Computed values

* La$_{4}$N$_{2}$SSe$_{2}$ [C2/m, No. 12]: DFT (r2SCAN) unit cell volume 443.0 Å³, number of atoms in the cell 18
* Cd$_{9}$Te$_{7}$Se$_{2}$ [P-4m2, No. 115]: r²SCAN+rVV10 unit cell volume 2372 Å³, number of formula units Z 4
* Sc4PSeS2 [P2/m]: DFT (r2SCAN) unit cell volume 149.9 Å³, number of atoms in the cell 8
* TaVO$_{5}$ [P2$_{1}$/m, No. 11]: PET-OMat-S (machine-learned potential) unit cell volume (14 atoms) 186.6 Å³, volume per atom 13.33 Å³
* RbNaMgO$_{2}$ [C2/c, No. 15]: DFT (PBEsol) unit cell volume (20 atoms) 316.8 Å³
* NbZrCN [Pmm2, No. 25]: hybrid DFT (HSE06) unit cell volume 91.55 Å³, number of formula units Z 2, volume per atom 11.44 Å³
* Fe$_{3}$MnB$_{2}$ [Fmm2, No. 42]: HISS unit cell volume (Z = 4) 240.2 Å³
* Co4Ga3Sn [P4/mmm]: DFT (r2SCAN) unit cell volume (Z = 1) 98.92 Å³, volume per atom 12.36 Å³
* In$_{3}$Te$_{4}$ [R-3m, No. 166]: r²SCAN+rVV10 unit cell volume (hexagonal axes, Z = 3) 650.6 Å³
* TiRu2MoN4 [P-3m1]: PET-MAD-S 1.6 (machine-learned potential) unit cell volume 78.47 Å³, number of atoms in the cell 8
* SrPbSO$_{6}$ [P312, No. 149]: PBEsol+D3(BJ) unit cell volume 118.4 Å³, number of formula units Z 1
* RhCuH$_{3}$ [P3m1, No. 156]: DFT (r2SCAN) unit cell volume (Z = 1) 35.45 Å³
* InGaN$_{2}$ [R3m, No. 160]: DFT (PBE) unit cell volume (hexagonal axes) 169.9 Å³, number of formula units Z 3, volume per atom 14.16 Å³
* SrPtGe$_{3}$ [I4mm, No. 107]: PET-OMat-S (machine-learned potential) unit cell volume 211.4 Å³, number of atoms in the cell 10, volume per atom 21.14 Å³
* ordered H$_{2}$Mg$_{0.5}$Cd$_{0.5}$O$_{2}$ [C2/m, No. 12]: PBE+D3(BJ) unit cell volume 179.2 Å³, number of atoms in the cell 20, volume per atom 8.959 Å³
* CsCrCl3 [C2/c]: r²SCAN+U+rVV10 unit cell volume (20 atoms) 547.4 Å³
* Rh2In3 [P-3m1]: PET-OMAD-S (machine-learned potential) unit cell volume (5 atoms) 94.53 Å³, volume per atom 18.91 Å³
* ordered InP$_{0.5}$As$_{0.5}$ [P-4m2, No. 115]: LAK unit cell volume (4 atoms) 112.9 Å³
* CsAsF$_{6}$ [R-3m, No. 166]: DFT (r2SCAN) unit cell volume (hexagonal axes, 24 atoms) 420.5 Å³, volume per atom 17.52 Å³
* Hg$_{8}$Zn$_{3}$MoTe$_{12}$ [P1, No. 1]: r²SCAN+rVV10 unit cell volume 783.6 Å³, number of formula units Z 1
* Al$_{3}$BP$_{3}$Sb [P3m1, No. 156]: PET-OMat-S (machine-learned potential) unit cell volume (Z = 1) 162.2 Å³
* trigonal LaF$_{3}$: DFT (r2SCAN) unit cell volume (Z = 6) 331.0 Å³
* IrPdMg$_{2}$ [Fm-3m, No. 225]: DFT (PBEsol) unit cell volume (Z = 4) 239.3 Å³, volume per atom 14.96 Å³
* Li$_{3}$Mn$_{4}$Ni$_{4}$Ge$_{4}$ [R3m, No. 160]: DFT (r2SCAN) unit cell volume (hexagonal axes) 572.9 Å³, number of formula units Z 3